Computed values

r2SCAN+rVV10 run on PbGa2I6 [R3] finished: volume of the conventional unit cell (hexagonal axes) = 1092 Å³, number of formula units Z = 3, volume per atom = 40.44 Å³